DFT (r2SCAN) gives Cr2WB4 (space group Immm) an imaginary dielectric function ε_2 (interband only) at 3 eV of 15 and an imaginary dielectric function ε_2 (interband only) at 5 eV of 9.9.

r2SCAN+rVV10 predicts that EuSrTe2 (space group R-3m) has an imaginary dielectric function ε_2 (interband only) at 0.5 eV of 3.2, an imaginary dielectric function ε_2 (interband only) at 0.75 eV of 2.2, an imaginary dielectric function ε_2 (interband only) at 1 eV of 1.7, an imaginary dielectric function ε_2 (interband only) at 1.25 eV of 1.5, an imaginary dielectric function ε_2 (interband only) at 1.5 eV of 1.4 and an imaginary dielectric function ε_2 (interband only) at 2 eV of 0.74.

DFT (r2SCAN) predicts that AlZn2Ag2 (space group C2/c) has an imaginary dielectric function ε_2 (interband only) at 0.5 eV of 22, an imaginary dielectric function ε_2 (interband only) at 0.75 eV of 14, an imaginary dielectric function ε_2 (interband only) at 1 eV of 10, an imaginary dielectric function ε_2 (interband only) at 1.25 eV of 10, an imaginary dielectric function ε_2 (interband only) at 1.5 eV of 16 and an imaginary dielectric function ε_2 (interband only) at 2 eV of 28.

DFT (r2SCAN) predicts that Re2Nd (space group P63/mmc) has an imaginary dielectric function ε_2 (interband only) at 0.5 eV of 103, an imaginary dielectric function ε_2 (interband only) at 0.75 eV of 95, an imaginary dielectric function ε_2 (interband only) at 1 eV of 65, an imaginary dielectric function ε_2 (interband only) at 1.25 eV of 49, an imaginary dielectric function ε_2 (interband only) at 1.5 eV of 40 and an imaginary dielectric function ε_2 (interband only) at 2 eV of 28.

DFT (r2SCAN) gives Mg23Y6 (space group Fm-3m) an imaginary dielectric function ε_2 (interband only) at 3 eV of 8.2 and an imaginary dielectric function ε_2 (interband only) at 5 eV of 2.6.

DFT (r2SCAN) predicts that Ga4Zn7Y3 (space group C2/m) has an imaginary dielectric function ε_2 (interband only) at 3 eV of 18 and an imaginary dielectric function ε_2 (interband only) at 5 eV of 7.9.

DFT (r2SCAN) predicts that Sn2Zn2YbBa (space group P-3m1) has an imaginary dielectric function ε_2 (interband only) at 0.5 eV of 19, an imaginary dielectric function ε_2 (interband only) at 0.75 eV of 18, an imaginary dielectric function ε_2 (interband only) at 1 eV of 17, an imaginary dielectric function ε_2 (interband only) at 1.25 eV of 17, an imaginary dielectric function ε_2 (interband only) at 1.5 eV of 18 and an imaginary dielectric function ε_2 (interband only) at 2 eV of 23.

DFT (r2SCAN) predicts that Ga2Mo3VC2 (space group P3m1) has an imaginary dielectric function ε_2 (interband only) at 3 eV of 19 and an imaginary dielectric function ε_2 (interband only) at 5 eV of 9.9.

DFT (r2SCAN) gives RhRuLa4 (space group C2/c) an imaginary dielectric function ε_2 (interband only) at 3 eV of 15 and an imaginary dielectric function ε_2 (interband only) at 5 eV of 6.2.

DFT (r2SCAN) predicts that CaAu2In (space group P63/mmc) has an imaginary dielectric function ε_2 (interband only) at 3 eV of 7.1 and an imaginary dielectric function ε_2 (interband only) at 5 eV of 5.8.

DFT (r2SCAN) gives NiZr3 (space group P4/mmm) an imaginary dielectric function ε_2 (interband only) at 0.5 eV of 102, an imaginary dielectric function ε_2 (interband only) at 0.75 eV of 72, an imaginary dielectric function ε_2 (interband only) at 1 eV of 56, an imaginary dielectric function ε_2 (interband only) at 1.25 eV of 44, an imaginary dielectric function ε_2 (interband only) at 1.5 eV of 37 and an imaginary dielectric function ε_2 (interband only) at 2 eV of 22.

DFT (r2SCAN) predicts that Ga6Au3Ca2 (space group P-62m) has an imaginary dielectric function ε_2 (interband only) at 0.5 eV of 62, an imaginary dielectric function ε_2 (interband only) at 0.75 eV of 57, an imaginary dielectric function ε_2 (interband only) at 1 eV of 60, an imaginary dielectric function ε_2 (interband only) at 1.25 eV of 46, an imaginary dielectric function ε_2 (interband only) at 1.5 eV of 29 and an imaginary dielectric function ε_2 (interband only) at 2 eV of 19.

DFT (r2SCAN) predicts that HfCoRhPt (space group Pmmm) has an imaginary dielectric function ε_2 (interband only) at 0.5 eV of 14, an imaginary dielectric function ε_2 (interband only) at 0.75 eV of 19, an imaginary dielectric function ε_2 (interband only) at 1 eV of 19, an imaginary dielectric function ε_2 (interband only) at 1.25 eV of 21, an imaginary dielectric function ε_2 (interband only) at 1.5 eV of 20 and an imaginary dielectric function ε_2 (interband only) at 2 eV of 25.

DFT (r2SCAN) predicts that Ni3Zn (space group C2/m) has an imaginary dielectric function ε_2 (interband only) at 3 eV of 9.8 and an imaginary dielectric function ε_2 (interband only) at 5 eV of 9.4.

DFT (r2SCAN) gives Mn2Hf (space group P63/mmc) an imaginary dielectric function ε_2 (interband only) at 0.5 eV of 40, an imaginary dielectric function ε_2 (interband only) at 0.75 eV of 41, an imaginary dielectric function ε_2 (interband only) at 1 eV of 41, an imaginary dielectric function ε_2 (interband only) at 1.25 eV of 38, an imaginary dielectric function ε_2 (interband only) at 1.5 eV of 33 and an imaginary dielectric function ε_2 (interband only) at 2 eV of 25.

DFT (r2SCAN) gives InCu4Sc5 (space group P4/mmm) an imaginary dielectric function ε_2 (interband only) at 3 eV of 9.8 and an imaginary dielectric function ε_2 (interband only) at 5 eV of 8.6.

DFT (r2SCAN) gives InCu2Mg2 (space group P4/mbm) an imaginary dielectric function ε_2 (interband only) at 3 eV of 6.0 and an imaginary dielectric function ε_2 (interband only) at 5 eV of 3.0.

DFT (r2SCAN) predicts that Zn4AuAg (space group C2/m) has an imaginary dielectric function ε_2 (interband only) at 0.5 eV of 37, an imaginary dielectric function ε_2 (interband only) at 0.75 eV of 37, an imaginary dielectric function ε_2 (interband only) at 1 eV of 44, an imaginary dielectric function ε_2 (interband only) at 1.25 eV of 36, an imaginary dielectric function ε_2 (interband only) at 1.5 eV of 21 and an imaginary dielectric function ε_2 (interband only) at 2 eV of 18.

DFT (r2SCAN) gives YCu4Zn8 (space group I4/mmm) an imaginary dielectric function ε_2 (interband only) at 0.5 eV of 136, an imaginary dielectric function ε_2 (interband only) at 0.75 eV of 78, an imaginary dielectric function ε_2 (interband only) at 1 eV of 43, an imaginary dielectric function ε_2 (interband only) at 1.25 eV of 25, an imaginary dielectric function ε_2 (interband only) at 1.5 eV of 20 and an imaginary dielectric function ε_2 (interband only) at 2 eV of 14.

DFT (r2SCAN) predicts that IrRh2Y3 (space group P-3m1) has an imaginary dielectric function ε_2 (interband only) at 0.5 eV of 98, an imaginary dielectric function ε_2 (interband only) at 0.75 eV of 62, an imaginary dielectric function ε_2 (interband only) at 1 eV of 35, an imaginary dielectric function ε_2 (interband only) at 1.25 eV of 23, an imaginary dielectric function ε_2 (interband only) at 1.5 eV of 16 and an imaginary dielectric function ε_2 (interband only) at 2 eV of 9.0.

DFT (r2SCAN) predicts that WHfB2 (space group Amm2) has an imaginary dielectric function ε_2 (interband only) at 0.5 eV of 35, an imaginary dielectric function ε_2 (interband only) at 0.75 eV of 41, an imaginary dielectric function ε_2 (interband only) at 1 eV of 42, an imaginary dielectric function ε_2 (interband only) at 1.25 eV of 37, an imaginary dielectric function ε_2 (interband only) at 1.5 eV of 32 and an imaginary dielectric function ε_2 (interband only) at 2 eV of 23.

DFT (r2SCAN) gives RuSc2C2 (space group P4/mbm) an imaginary dielectric function ε_2 (interband only) at 0.5 eV of 35, an imaginary dielectric function ε_2 (interband only) at 0.75 eV of 38, an imaginary dielectric function ε_2 (interband only) at 1 eV of 18, an imaginary dielectric function ε_2 (interband only) at 1.25 eV of 12, an imaginary dielectric function ε_2 (interband only) at 1.5 eV of 10 and an imaginary dielectric function ε_2 (interband only) at 2 eV of 13.

DFT (r2SCAN) predicts that Rh4Mg8Sr (space group I4/mmm) has an imaginary dielectric function ε_2 (interband only) at 3 eV of 12 and an imaginary dielectric function ε_2 (interband only) at 5 eV of 3.4.

DFT (r2SCAN) predicts that ZrPd9Au2 (space group P4/mmm) has an imaginary dielectric function ε_2 (interband only) at 0.5 eV of 91, an imaginary dielectric function ε_2 (interband only) at 0.75 eV of 64, an imaginary dielectric function ε_2 (interband only) at 1 eV of 52, an imaginary dielectric function ε_2 (interband only) at 1.25 eV of 35, an imaginary dielectric function ε_2 (interband only) at 1.5 eV of 27 and an imaginary dielectric function ε_2 (interband only) at 2 eV of 19.